Calculated properties

Ni3Au3Pd2 (space group C222) by PBEsol+SOC -> magnetization M 0.23 Bohr magnetons per atom